First-principles data

When the neutral V<sub>O</sub> defect in monoclinic Pb<sub>2</sub>Mg(BO<sub>3</sub>)<sub>2</sub> (C2/m) is calculated with r2SCAN with the RPA's correction, the energy of a vacancy of O with the RPA's correction is 5.61 eV.